compound	symmetry	theory	remark	result
Tl$_2$Cu$_2$SnTe$_4$	Ibam	r2SCAN+rVV10	-	formation energy per atom -0.19 eV/atom
C$_8$H$_8$CoN$_4$O$_2$S$_2$	P2$_1$/c	r2SCAN+rVV10	-	hole DOS mass m$_{dh}$ 5.1 m_e; effective density of states in the valence band at 300 K 2.9e+20 cm^-3; ΔE to next VB (same spin) 0.00 eV
melt-quenched amorphous yttrium zirconium silicon hafnium oxide (Y$_{0.66}$Zr$_{0.18}$Si$_{0.09}$Hf$_{0.07}$O$_{1.67}$)	-	r2SCAN+rVV10	a learned potential made the glass; this method failed its lab check; its conductivities tend to be low	κ$_{AF}$(600 K) 0.980 W m⁻¹ K⁻¹
hexagonal TiCrIr6	P-6m2	PBEsol	-	density of electronic states g(E) within roughly 0.2 eV on either side of the Fermi level 0.516 states/eV per atom; G$_{VRH}$ 199.6 GPa; Young's modulus E in the Hill approximation 501.8 GPa; elastic modulus C$_{11}$ 633.2 GPa; elastic modulus C$_{12}$ 198.0 GPa; elastic modulus C$_{13}$ 192.4 GPa